Calculated properties

CdF2 (111) [Fm-3m]/SrMg2As2 (0001) [P-3m1] junction
functional: r2SCAN+rVV10
work of separation: 0.989 J/m²
shortest distance across: 1.94 Å
interface dipole: 0.872 eV

NbO (100) [Pm-3m]/Al (100) [Fm-3m] junction
functional: r2SCAN+rVV10
work of separation: 2.95 J/m²
shortest distance across: 2.71 Å
contact potential: -1.01 eV

Cd (0001) bonded to anti-rutile-structured Ti2N (110)
functional: r2SCAN+rVV10
work of separation: 2.38 J/m²
work of adhesion (at most twice the metal's surface energy): 0.92 J/m²
contact angle: 0 degrees
spacing: 1.83 Å

RuO2 (100) [P42/mnm]/GaBO3 (10-11) [R-3c] junction
functional: r2SCAN+rVV10
remark: this method failed a lab check: work of separation
work of separation: 1.08 J/m²

Fm-3m Rh(100) on Pm-3m HfIr3(100), fit 2
functional: r2SCAN+rVV10
work of separation: 6.65 J/m²
shortest distance across: 2.76 Å
contact potential: 0.280 eV

Al (111) [Fm-3m]/La2O3 (0001) [P-3m1] junction, coincidence cell 3
functional: r2SCAN+rVV10
remark: this method failed a lab check: work of separation
work of separation: 0.984 J/m²

P63/mmc Hf(0001) on P63/mmc TaS2(0001), fit 2
functional: r2SCAN+rVV10
work of separation: 4.54 J/m²
shortest distance across: 2.61 Å
contact potential: -1.69 eV

Ca (111) bonded to Nb-terminated 211 MAX-structured Nb2AlC (0001)
functional: r2SCAN+rVV10
work of separation: 2.20 J/m²
work of adhesion (at most twice the metal's surface energy): 1.12 J/m²
contact angle: 0 degrees
spacing: 2.86 Å

P-6m2 LiPd(0001) on R-3m Bi4Se3(0001)
functional: r2SCAN+rVV10
work of separation: 1.39 J/m²
shortest distance across: 2.37 Å
contact potential: -1.29 eV

W (110) bonded to bixbyite-structured Sc2O3 (110)
functional: r2SCAN+rVV10
remark: this method failed a lab check: a work of adhesion's change between two substrates
work of separation: 1.75 J/m²
work of adhesion (at most twice the metal's surface energy): 1.75 J/m²
contact angle: 124 degrees

ZnAs2 (100) [P21/c]/LiBr (100) [Fm-3m] junction
functional: r2SCAN+rVV10
work of separation: 0.29 J/m²
shortest distance across: 2.78 Å
interface dipole: -0.10 eV

P-3m1 CaMg2As2(0001) on P31c Si3N4(10-10)
functional: r2SCAN+rVV10
work of separation: 1.96 J/m²
shortest distance across: 1.95 Å
interface dipole: -0.95 eV

Ti6Ge5 (011) [Ibam]/MoTe2 (001) [P21/m] junction
functional: r2SCAN+rVV10
work of separation: 1.31 J/m²
shortest distance across: 2.65 Å
contact potential: -0.77 eV

NiTe2 (0001) [P-3m1]/ScNi2 (100) [Fd-3m] junction
functional: r2SCAN+rVV10
work of separation: 2.47 J/m²
shortest distance across: 2.43 Å
contact potential: 1.34 eV

Cc BiScO3(010) on Fm-3m SrF2(110)
functional: r2SCAN+rVV10
work of separation: 1.04 J/m²
shortest distance across: 2.10 Å

Pt (111) [Fm-3m]/MgTiO3 (0001) [R-3] junction, coincidence cell 3
functional: r2SCAN+rVV10
remark: this method failed a lab check: work of separation
work of separation: 0.943 J/m²